{"compound": "EuGe2Si4C8", "space_group": "Imm2", "method": "PBE+U", "remark": "another spin order may be lower", "magnetic moment per formula unit [μB]": 7.01}
{"compound": "RuCoSn2", "space_group": "#191", "method": "PBEsol", "remark": "another spin order may be lower", "magnetic moment per formula unit [μB]": 0.90}
{"compound": "Sc2NiSb2", "space_group": "#115", "method": "r2SCAN", "magnetic moment per formula unit [μB]": 0.00}
{"compound": "CrNbO4", "space_group": "I-4m2", "method": "AM05", "magnetic moment per formula unit [μB]": 2.93}
{"compound": "ErRuGa3", "space_group": "#221", "method": "r2SCAN", "remark": "4f moments left out", "magnetic moment per formula unit [μB]": 0.00}
{"compound": "Er2Pt9Ga3", "space_group": "#63", "method": "r2SCAN", "remark": "4f moments left out", "magnetic moment per formula unit [μB]": 0.00}
{"compound": "Cr3Co3Bi2", "space_group": "#187", "method": "PBE", "remark": "another spin order may be lower", "magnetic moment per formula unit [μB]": 2.94}
{"compound": "potassium fluoroselenite (KSeO2F)", "space_group": "#7", "method": "r2SCAN", "magnetic moment per formula unit [μB]": 0.00}